DFT results

Calculations on orthorhombic In2AlN3 (Cmc2_1) with DFT (r2SCAN) yield a net magnetic moment of 0.00 μB/atom.
Calculations on tetragonal Mn6GaGe (P4/mmm) with r2SCAN+rVV10 yield a net magnetic moment of 0.42 μB/atom.
With DFT (r2SCAN), we obtain for Cs2RuP4O13 (P-1) a net magnetic moment of 0.00 μB/atom.
Calculations on cubic perovskite SrZrO3 with DFT (r2SCAN) yield a net magnetic moment of 0.00 μB/atom.
Calculations on Rb2CdSiTe4 (I-42m) with r2SCAN+rVV10 yield a net magnetic moment of 0.00 μB/atom.
Calculations on hexagonal FeTe (P6_3/mmc) (using the PdTe cell parameters) with DFT (PBEsol) yield a net magnetic moment of 1.24 μB/atom.
With DFT (r2SCAN), we obtain for GaHf4S8 (R-3m) a net magnetic moment of 0.00 μB/atom.
Calculations on monoclinic Cu2NiTe2 (P2_1/m) with DFT (r2SCAN) yield a net magnetic moment of 0.00 μB/atom.